## Zn$_{5}$CuPd$_{3}$ (space group C2/m)
DFT-r2SCAN results
plasma frequency anisotropy ω$_{p}$,mid/ω$_{p}$,max along the principal axes: 0.77
solar absorptivity of a planar surface: 26 %
luminous transmittance in daylight (10 nm film): 48 %
plasmonic figure of merit −ε′/ε″ at 633 nm: 1.57
633 nm reflectivity: 74 %
polarised reflectance contrast ΔR at 633 nm: 20 points

## MoMgSc (space group P4/nmm)
DFT-r2SCAN results
plasma frequency anisotropy ω$_{p}$,mid/ω$_{p}$,max along the principal axes: 1
solar absorptivity of a planar surface: 37 %
luminous transmittance in daylight (10 nm film): 20 %
plasmonic figure of merit −ε′/ε″ at 633 nm: 0.22
633 nm reflectivity: 60 %
polarised reflectance contrast ΔR at 633 nm: 2 points

## Cr$_{5}$B$_{3}$ (space group I4/mcm)
DFT-r2SCAN results
plasma frequency anisotropy ω$_{p}$,mid/ω$_{p}$,max along the principal axes: 0.90
solar absorptivity of a planar surface: 37 %
luminous transmittance in daylight (10 nm film): 22 %
plasmonic figure of merit −ε′/ε″ at 350 nm: 0.00
350 nm reflectivity: 53 %
polarised reflectance contrast ΔR at 350 nm: 3 points